Computed values

[RPBE] Al3Fe4 (space group P1), (01-3) surface: adsorption energy of atomic nitrogen at the GGA-RPBE level = -0.90 eV
[RPBE] CoSiTa (space group Pnma) (remark: −1.79 eV on another face): adsorption energy of atomic nitrogen at the GGA-RPBE level = -1.04 eV